r2SCAN predicts that Ti4CAs2 in Pbam, No. 55 has a mean Bader basin volume (Ti) of 10.7 Å³, a mean Bader basin volume (C) of 15.1 Å³ and a mean Bader basin volume (As) of 24.7 Å³.